CrPtB [Cmcm] was studied in r2SCAN meta-GGA, where its spectral width of the indefinite-permittivity range equals 0.00 eV and its avg. Im ε_inter for λ from 800 to 2500 nm equals 60.

CaSO4 [No. 31] was studied in HSE06 hybrid DFT, where its computed VBM–CBM gap equals 7.90 eV.

Within r2SCAN meta-GGA, Mg2InSbO6 [R3] (at 300 K) is found to have a median phonon mean free path for heat conduction of 79 nm, a median group velocity of heat-carrying phonons of 3.8 km s⁻¹ and a thermal-conductivity-weighted median phonon lifetime of 18 ps.

LiHg2BSe4 [I-4] (+3% biaxial strain in the (001) plane) was studied in PET-MAD-S 1.6 (machine-learned potential) (remark: without LO-TO splitting), where its maximum zone-center phonon frequency (no LO-TO splitting) equals 525 cm-1.

InAl3P3Sb [No. 25] (+1.5% biaxial strain in the (001) plane) was studied in HSE06 hybrid DFT, where its distance from Sb to its farthest first-shell neighbor equals 2.618 Å and its out-of-plane strain normal to (001) equals -1.535 %.

MoNi3 on GaN(10-10) was studied in r2SCAN with HSE06 band edges (remark: this method failed its lab check), where its Schottky barrier Φn equals 0.84 eV and its Schottky barrier Φp equals 2.31 eV.

Within r2SCAN meta-GGA, LiErP4O12 [No. 15] (at 300 K) is found to have a 50% thermal conductivity accumulation frequency of 53 cm-1 and a 90% thermal conductivity accumulation frequency of 210 cm-1.

a-Zr–N (67 at.% Zr and 33 at.% N) was studied in r2SCAN meta-GGA (remark: a learned potential made the glass; some cells are partly ordered), where its mass density equals 6.50 g/cc.

SrZnIrO5 (strontium zinc iridium oxide) [No. 15] was studied in r2SCAN meta-GGA, where its ΔE_hull equals 29 meV atom⁻¹, its crystal binding energy relative to isolated atoms equals 4.69 eV per atom, its ρ equals 6.76 g/cc and its formation energy per atom including spin-orbit coupling equals -1.626 eV per atom.

Within r2SCAN meta-GGA, the intermetallic Mn2Fe(110) surface [No. 15] (terminated by Mn over Mn and Fe) is found to have a surface relaxation Δz of the outer Mn atoms (relative to the slab center, outward positive) of 0.01 Å.

Within r2SCAN meta-GGA, Th2RuIr3Si4 (thorium ruthenium iridium silicide) [No. 115] is found to have a colour parameter L* of 73, a CIE 1976 a* coordinate of 0.00, a colour coordinate b* of -1 and a chroma C* of 1.

A (0001) slab of NiNb3S6 (nickel niobium sulfide) [No. 182] (terminated by Ni over 3 S) was studied in r2SCAN meta-GGA, where its E_vac − EF equals 4.10 eV.